Simulation summary

* CaMgSbH [P4/nmm]: TPSSh volume of the unit cell (8 atoms) 168.2 Å³
* Sr2AuAl [R3m]: MACE-MPA-0 (machine-learned potential) unit cell volume (hexagonal axes) 430.4 Å³, number of atoms in the cell 12
* SrHfO3 [P4/mbm]: GGA-PBE conventional cell volume 139.4 Å³, number of formula units Z 2
* thorianite (ThO2): PBEsol+D3(BJ)-ATM cell volume (Z = 4) 169.4 Å³
* PtIn2 [Fm-3m]: AM05 unit cell volume 258.4 Å³, number of atoms in the cell 12
* HfZr3O8 [P1]: GGA-PBEsol cell volume 138.6 Å³, number of atoms in the cell 12, volume per atom 11.55 Å³
* LaCu2In3 [P6/mmm]: HSEsol volume of the conventional unit cell 124.8 Å³, number of atoms in the cell 6, volume per atom 20.79 Å³
* ScWGe2 [I4/mmm]: r²SCAN volume of the unit cell 131.8 Å³, number of formula units Z 2, volume per atom 16.48 Å³
* Hf2FeIr9 [P4/mmm]: r²SCAN cell volume V 178.0 Å³, number of atoms in the cell 12, volume per atom 14.83 Å³
* tetragonal BiOBr [P4/nmm]: r²SCAN+D3(BJ) unit cell volume 125.7 Å³, number of atoms in the cell 6
* K4Pa3NbO12 [Im-3m]: r²SCAN unit-cell volume (Z = 2) 622.4 Å³
* Cr3S4 [R-3]: SevenNet-0 (machine-learned potential) unit cell volume (hexagonal axes) 748.3 Å³, number of formula units Z 6
* Sr2ZrTiO6 [Fm-3m]: PET-OMat-S (machine-learned potential) unit-cell volume (40 atoms) 533.8 Å³
* In3GaAl2As6 [P-4m2]: GGA-PBEsol unit cell volume 303.9 Å³, number of atoms in the cell 12
* CsAgO2 [C2/c]: SevenNet-l3i5+D3(BJ) (machine-learned potential) unit cell volume 394.0 Å³, number of formula units Z 4
* PtCo4Al7 [Pmmm]: SevenNet-l3i5 (machine-learned potential) unit cell volume 180.7 Å³, number of atoms in the cell 12